compound & symmetry & method & result \\
\hline
MoPd$_2$Cu & #123 & r²SCAN & energy above the convex hull 23 meV atom⁻¹; cohesive energy per atom 4.50 eV per atom; DOS(E$_F$) 0.52 per eV per atom; unenhanced Sommerfeld coefficient γ 4.92 mJ/(mol K²); theoretical density 10.97 g cm⁻³ \\
Cm$_3$Os$_2$O$_{10}$ & #2 & r²SCAN & energy above the convex hull 0.0 meV atom⁻¹; cohesive energy per atom 6.12 eV per atom; DOS(E$_F$) 0.06 per eV per atom; unenhanced Sommerfeld coefficient γ 0.18 ×10⁻⁴ k_B/K per atom; theoretical density 11.3 g cm⁻³; total moment μ$_{tot}$ 0.00 μB per formula unit \\
LaCuAgZn$_3$ & #187 & r²SCAN & energy above the convex hull 16 meV atom⁻¹; cohesive energy per atom 2.81 eV per atom; DOS(E$_F$) 0.49 per eV per atom; unenhanced Sommerfeld coefficient γ 6.90 mJ/(mol K²); theoretical density 7.76 g cm⁻³ \\
Sr2RhPd4Sb3 & P-4m2 & r²SCAN & energy above the convex hull 113 meV atom⁻¹; cohesive energy per atom 3.98 eV per atom; DOS(E$_F$) 0.70 per eV per atom; unenhanced Sommerfeld coefficient γ 16.6 mJ/(mol K²); theoretical density 8.06 g cm⁻³; energy of formation including the spin-orbit interaction -0.672 eV per atom \\
CaMnNiGe2 & I-4m2 & r²SCAN & energy above the convex hull 28 meV atom⁻¹; cohesive energy per atom 4.05 eV per atom; DOS(E$_F$) 0.39 per eV per atom; unenhanced Sommerfeld coefficient γ 4.60 mJ/(mol K²); theoretical density 5.75 g cm⁻³ \\
Ag$_2$(SO$_4$)F & #5 & r²SCAN+rVV10 & energy above the convex hull 32 meV atom⁻¹; cohesive energy per atom 3.77 eV per atom; DOS(E$_F$) 0.63 per eV per atom; unenhanced Sommerfeld coefficient γ 11.84 mJ/(mol K²); theoretical density 5.50 g cm⁻³ \\
Ni3PtN & Pm-3m & r²SCAN & energy above the convex hull 42 meV atom⁻¹; cohesive energy per atom 4.92 eV per atom; DOS(E$_F$) 1.09 per eV per atom; unenhanced Sommerfeld coefficient γ 12.85 mJ/(mol K²); theoretical density 11.92 g cm⁻³; energy of formation including the spin-orbit interaction -0.027 eV per atom \\
ScTiCu$_4$ZnGa & #123 & r²SCAN & energy above the convex hull 14 meV atom⁻¹; cohesive energy per atom 3.87 eV per atom; DOS(E$_F$) 0.40 per eV per atom; unenhanced Sommerfeld coefficient γ 7.52 mJ/(mol K²); theoretical density 7.28 g cm⁻³ \\
BaAg2In9 & P6/mmm & r²SCAN & energy above the convex hull 117 meV atom⁻¹; cohesive energy per atom 2.58 eV per atom; DOS(E$_F$) 0.48 per eV per atom; unenhanced Sommerfeld coefficient γ 13.6 mJ/(mol K²); theoretical density 7.04 g cm⁻³ \\
Y$_{11}$Au$_4$In$_9$ & #65 & r²SCAN & energy above the convex hull 0.0 meV atom⁻¹; cohesive energy per atom 4.12 eV per atom; DOS(E$_F$) 0.51 per eV per atom; unenhanced Sommerfeld coefficient γ 28.8 mJ/(mol K²); theoretical density 7.69 g cm⁻³; energy of formation including the spin-orbit interaction -0.775 eV per atom \\
HfAu$_4$In & #12 & r²SCAN & energy above the convex hull 9 meV atom⁻¹; cohesive energy per atom 4.16 eV per atom; DOS(E$_F$) 0.18 per eV per atom; unenhanced Sommerfeld coefficient γ 2.52 mJ/(mol K²); theoretical density 15.97 g cm⁻³; energy of formation including the spin-orbit interaction -0.440 eV per atom \\
Na3CrV3S8 & R3m & r²SCAN & energy above the convex hull 12 meV atom⁻¹; cohesive energy per atom 4.21 eV per atom; DOS(E$_F$) 0.24 per eV per atom; unenhanced Sommerfeld coefficient γ 8.4 mJ/(mol K²); theoretical density 3.15 g cm⁻³ \\
Sr$_2$Cu$_4$Sn$_3$Ge & #115 & r²SCAN & energy above the convex hull 51 meV atom⁻¹; cohesive energy per atom 3.61 eV per atom; DOS(E$_F$) 0.39 per eV per atom; unenhanced Sommerfeld coefficient γ 9.1 mJ/(mol K²); theoretical density 6.71 g cm⁻³; energy of formation including the spin-orbit interaction -0.331 eV per atom \\
La4MgIn2 & R-3m & r²SCAN & energy above the convex hull 72 meV atom⁻¹; cohesive energy per atom 3.56 eV per atom; DOS(E$_F$) 0.62 per eV per atom; unenhanced Sommerfeld coefficient γ 10.22 mJ/(mol K²); theoretical density 5.73 g cm⁻³ \\
Ni7Ga & P-6m2 & r²SCAN & energy above the convex hull 45 meV atom⁻¹; cohesive energy per atom 4.52 eV per atom; DOS(E$_F$) 1.33 per eV per atom; unenhanced Sommerfeld coefficient γ 25.04 mJ/(mol K²); theoretical density 9.22 g cm⁻³ \\
Sc7C2Sb3 & Cmmm & r²SCAN & energy above the convex hull 56 meV atom⁻¹; cohesive energy per atom 5.15 eV per atom; DOS(E$_F$) 0.44 per eV per atom; unenhanced Sommerfeld coefficient γ 12.5 mJ/(mol K²); theoretical density 5.00 g cm⁻³; energy of formation including the spin-orbit interaction -0.895 eV per atom \\